First-principles data

| Formula | Symmetry | Functional | Result |
|---|---|---|---|
| Cd5SSe2Te2 | No. 160 | PBEsol | volume of the unit cell (hexagonal axes) 891.7 Å³; number of formula units Z 3 |
| SnI2·2H2O | I-4m2 | rev-vdW-DF2 | volume of the unit cell 364.0 Å³; number of formula units Z 2 |
| CdAlInO4 | Imma | LDA | volume of the unit cell 332.2 Å³; number of atoms in the cell 28 |
| Nb2Ti2CN3 | No. 65 | TPSS | volume of the unit cell 168.3 Å³; number of formula units Z 2 |
| In4P3As | No. 38 | GFN1-xTB (tight binding) | volume of the unit cell (16 atoms) 430.7 Å³; volume per atom 26.92 Å³ |
| CuSO4 | F-43m | PBE | volume of the unit cell (24 atoms) 491.9 Å³; volume per atom 20.49 Å³ |
| ZrNbMo2N4 | No. 164 | r2SCAN | volume of the unit cell (Z = 2) 170.7 Å³; volume per atom 10.67 Å³ |
| Nb3TcSi8 | C222 | r2SCAN | volume of the unit cell 340.8 Å³; number of formula units Z 2 |
| Pb3I4Br2 | No. 166 | r2SCAN+rVV10 | volume of the unit cell (hexagonal axes, 27 atoms) 1084 Å³ |
| HfMo2Si3C6 | No. 156 | PBEsol | volume of the unit cell 142.5 Å³; number of formula units Z 1; volume per atom 11.88 Å³ |
| Rb4ZrO4 | No. 2 | r2SCAN | volume of the unit cell 414.2 Å³; number of atoms in the cell 18 |
| Sr4Zn3Ga | Pmm2 | HSE06 | volume of the unit cell (8 atoms) 259.7 Å³; volume per atom 32.47 Å³ |